Computed values

1. Pb2CuS3 (space group Immm): HSE12 volume of the conventional unit cell (Z = 2) 275.9 Å³
2. lithium nickel silicide Li$_3$NiSi (space group R3m, rhombohedral): r2SCAN conventional cell volume (hexagonal axes) 192.3 Å³, number of formula units Z 3